Simulation summary

compound, symmetry, theory, volume-specific absorption cross-section σ_abs/V of a small sphere in H₂O (400–700 nm) [μm²/μm³], volume-specific absorption cross-section σ_abs/V of a small sphere in H₂O (700–1350 nm) [μm²/μm³]
MgZr2Zn3, P4/mmm, DFT (r2SCAN), 13, 6.2